{"compound": "Mo4Ru6CoNi", "space_group": "Cm, No. 8", "method": "DFT-r2SCAN", "volume of the unit cell [Å³]": 329.3, "number of formula units Z": 2}
{"compound": "GeBi2Te4", "space_group": "R-3m, No. 166", "method": "DFT (LDA)", "cell volume (hexagonal axes, Z = 3) [Å³]": 645.1}
{"compound": "rock-salt PbSe", "space_group": "Fm-3m", "method": "GFN1-xTB (tight binding)", "volume of the conventional unit cell [Å³]": 207.8, "number of atoms in the cell": 8}
{"compound": "ScNi", "space_group": "Cmcm, No. 63", "method": "DFT (LDA)", "unit-cell volume [Å³]": 122.2, "number of formula units Z": 4}
{"compound": "RbNiO6I", "space_group": "P312, No. 149", "method": "LC-ωPBE", "cell volume [Å³]": 135.0, "number of formula units Z": 1}
{"compound": "infinite-layer CaCuO2", "method": "DFT-r2SCAN", "unit cell volume (Z = 1) [Å³]": 46.49}
{"compound": "Na2Ga2TeSe3", "space_group": "C2", "method": "r2SCAN+rVV10", "unit cell volume (16 atoms) [Å³]": 437.6, "volume per atom [Å³]": 27.35}
{"compound": "W3VN4", "space_group": "P3m1, No. 156", "method": "DFT-r2SCAN", "remark": "doubtful", "conventional cell volume (Z = 1) [Å³]": 92.33}
{"compound": "Sr7Al4O12Te", "space_group": "P4/mmm, No. 123", "method": "DFT-r2SCAN", "cell volume [Å³]": 342.7, "number of formula units Z": 1, "volume per atom [Å³]": 14.28}
{"compound": "CuIn2Sn2", "space_group": "Fmm2, No. 42", "method": "DFT-PBEsol", "volume of the conventional unit cell [Å³]": 452.4, "number of formula units Z": 4}
{"compound": "Pb2ZrTiO6", "space_group": "I4mm", "method": "DFT (LDA)", "volume of the conventional unit cell (20 atoms) [Å³]": 259.0}
{"compound": "Pd2Al", "space_group": "I4/mcm, No. 140", "method": "mBEEF", "unit cell volume (12 atoms) [Å³]": 175.3}
{"compound": "Pb2SSe", "space_group": "P3m1, No. 156", "method": "DFT-PBEsol", "unit cell volume [Å³]": 109.8, "number of atoms in the cell": 4, "volume per atom [Å³]": 27.45}
{"compound": "PdPt3Si4", "space_group": "Pm, No. 6", "method": "DFT-PBE", "volume of the conventional unit cell (8 atoms) [Å³]": 122.3, "volume per atom [Å³]": 15.29}
{"compound": "Mo2RhIr", "space_group": "Pmmm, No. 47", "method": "DFT-r2SCAN", "unit cell volume (4 atoms) [Å³]": 58.76}
{"compound": "BeHg3S4", "space_group": "P-43m, No. 215", "method": "r2SCAN+SOC", "volume of the conventional unit cell [Å³]": 178.5, "number of atoms in the cell": 8}